elpasolite ScNaCs2F6 (Fm-3m), hole transport
functional: r²SCAN + spin-orbit coupling
remark: The holes are so heavy that they may hop rather than move in bands, which the calculation assumes
highest power factor over relaxation time (300 K): 15 ×10¹⁰ W/(m K² s)
highest power factor over relaxation time (600 K): 17 ×10¹⁰ W/(m K² s)
highest power factor over relaxation time (900 K): 16 ×10¹⁰ W/(m K² s)

monoclinic ZrBaCl6 (C2/c)
functional: r²SCAN+rVV10
mean Bader charge (Ba): 1.63 e
mean Bader charge (Zr): 2.44 e
mean Bader charge (Cl): -0.68 e

hardystonite (ZnCa2Si2O7)
functional: r2SCAN
electrons per atom (filled shells, Zn 3d): 9.9
band centre from the valence band top (filled shells, Zn 3d): -3.46 eV
electrons per atom (filled shells, Si 3p): 0.9
band centre from the valence band top (filled shells, Si 3p): -3.97 eV
electrons per atom (filled shells, O 2p): 5.3
band centre from the valence band top (filled shells, O 2p): -2.44 eV

orthorhombic Zn2Au2Zr (Cmcm)
functional: r2SCAN
plasma frequency: 4.38 eV
rms Fermi velocity: 6.47 ×10⁵ m/s
resistivity times mean free path: 17.8 ×10⁻¹⁶ Ω m²
lowest plasma frequency: 3.19 eV
highest plasma frequency: 5.21 eV
resistivity times mean free path along best axis: 13.4 ×10⁻¹⁶ Ω m²

orthorhombic Sr3SiC2O4 (Pnma)
functional: r2SCAN
net moment: 0.0 μB per atom

Fe6IrPdAl8 (I4/mmm)
functional: PBEsol+DMFT
largest lasting moment of a d shell in the paramagnet: 0.763 μB
largest instantaneous moment of a d shell: 1.784 μB
mass enhancement of the quasiparticles: 1.698

rhombohedral Au2PtRhBa6 (R3)
functional: r2SCAN
mean Bader charge (Ba): 1.06 e
mean Bader charge (Rh): -1.81 e
mean Bader charge (Pt): -1.73 e
mean Bader charge (Au): -1.41 e

InGaZnO4 (P2/m), Zn on Ga's site next to a vacancy of In, an ordered alloy
functional: HSE06
remark: Zn_Ga–v_In(+1) can rearrange into a lower defect; the host may rearrange around Zn_Ga–v_In(+1); a lower state of Zn_Ga–v_In(+1) may be missing; Zn_Ga–v_In can rearrange into a lower defect
net spin moment (charge +1): 3 μB

AgBC4P4 (P-43m)
functional: HSE06
energy of formation: 1.0 eV per atom

P41212 SiO2(001) on P63mc GaN(10-10)
functional: r²SCAN+rVV10
work of separation: 0.61 J/m²
interface dipole: 0.50 eV

(010)-oriented monoclinic Zn3Pd2Sr2 surface (C2/m), slab thickness = 10.3 Å
functional: PBEsol
work function: 3.2 eV

monoclinic YP7 (P21/c)
functional: r2SCAN
elastic constant (C11): 125 GPa
elastic constant (C12): 30.9 GPa
elastic constant (C13): 44.8 GPa
elastic constant (C22): 109 GPa
elastic constant (C23): 36.0 GPa
elastic constant (C33): 114 GPa

GaMo4S8 (F-43m)
functional: PBE
energy of formation: -0.8 eV per atom

(010)-oriented orthorhombic Pd3Nb2S8 surface (Pbam), S termination above Pd and S, from the bulk band edges
functional: r2SCAN
surface electron affinity: 5.1 eV

rhombohedral MoWTaN3 (R3)
functional: MACE-MPA-0 (machine-learned potential)
shear modulus (Hill average): 183.2 GPa
Young's modulus (Hill average): 480.9 GPa
elastic constant C11: 655.4 GPa
elastic constant C12: 333.3 GPa
elastic constant C13: 268.3 GPa
elastic constant C33: 809.7 GPa

C13H11NO (P-1)
functional: r²SCAN+rVV10
electron density of states mass: 9.5 m_e
effective density of conduction states at 300 K: 7.3e+20 per cm³
distance to the next conduction band: 0.01 eV
hole mass: 9.0 m_e
hole density of states mass: 7.6 m_e
effective density of valence states at 300 K: 5.2e+20 per cm³

Si0.41Al0.38Ca0.21O0.64N0.64 glass
functional: r²SCAN+rVV10
remark: a learned potential made the glass; this method failed its lab check; its conductivities tend to be low
Allen-Feldman thermal conductivity at 300 K: 1.16 W/(m K)
thermal diffusivity at 300 K: 0.530 mm²/s

rhombohedral Zn16PtSc2 (R3m)
functional: r2SCAN
states at the Fermi level per eV per atom of its element (Sc 3d): 1.17
states at the Fermi level per eV per atom of its element (Pt 5d): 0.22
states at the Fermi level per eV per atom of its element (Zn 3d): 0.008

ScRuZn4 (F-43m)
functional: r2SCAN
interband ε2 (0.5 eV): 15
interband ε2 (0.75 eV): 17
interband ε2 (1 eV): 13
interband ε2 (1.25 eV): 7.3
interband ε2 (1.5 eV): 9.3
interband ε2 (2 eV): 19

ScVCo2Sb2 (Pmn21), at 600 K
functional: r2SCAN
lattice thermal conductivity (a): 5.6 W/(m K)
lattice thermal conductivity (b): 4.5 W/(m K)
lattice thermal conductivity (c): 5.7 W/(m K)

BaTe (P63/mmc), O on Te's site
functional: r²SCAN+rVV10 with HSE06 band edges
emission width at 300 K (electron capture at charge +2): 0.45 eV

monoclinic MnCuTlTe2Se (P21/m)
functional: r²SCAN+rVV10
sizes of spin moments (with spin-orbit coupling, Mn): 3.75 μB
sizes of spin moments (with spin-orbit coupling, Te): 0.11 μB
net spin moment (with spin-orbit coupling): 3.40 μB per formula unit

monoclinic AgCeCl6 (C2/m)
functional: r²SCAN+rVV10
nearest neighbours (Ag–Cl): 2.47 Å
nearest neighbours (Ce–Cl): 2.55 Å

orthorhombic Cd3CaO4 (Cmmm)
functional: HSE06
calculated least direct gap: 1.59 eV